DFT-r2SCAN run on Fe₇Co₂₄Ge (iron cobalt germanide) (Pm3̄m) finished: total magnetic moment = 61.77 μB/formula unit
MS2 run on Ba₄Nb₂O₉ (barium niobium oxide) (P2/c) finished: total spin moment per formula unit = 0.00 μB